niobium oxytrifluoride (NbOF3) (Aem2, orthorhombic) by r2SCAN+rVV10 => density of states effective mass of holes 4.6 m_e, effective DOS Nv (T = 300 K) 2.5e+20 cm⁻³, ΔE(VB1–VB2) 0.22 eV
C18H18Cu3N18Na2O6 (P-1, triclinic) by r2SCAN+rVV10 => density of states effective mass of holes 4.5 m_e, effective DOS Nv (T = 300 K) 2.4e+20 cm⁻³, energy separation to the next valence band of the same spin 0.05 eV, absolute energy difference between the majority- and minority-spin VBMs 0.03 eV
vanadyl trifluoride (VOF3) (Pna21, orthorhombic) by r2SCAN+rVV10 => density of states effective mass of holes 28 m_e, effective DOS Nv (T = 300 K) 3.8e+21 cm⁻³, ΔE(VB1–VB2) 0.00 eV
NiGeF4 (Pmn21, orthorhombic) by r2SCAN+U => density of states effective mass of holes 8.9 m_e, effective DOS Nv (T = 300 K) 6.7e+20 cm⁻³, energy separation to the next valence band of the same spin 0.00 eV
Rh2Se2BrCl (Cm, monoclinic) by r2SCAN+rVV10 => density of states effective mass of holes 2.3 m_e, effective DOS Nv (T = 300 K) 8.6e+19 cm⁻³, ΔE(VB1–VB2) 0.30 eV
BaIn(BF4)F2 (P1, triclinic) by r2SCAN => density of states effective mass of holes 6.9 m_e, effective DOS Nv (T = 300 K) 4.5e+20 cm⁻³, ΔE(VB1–VB2) 2.99 eV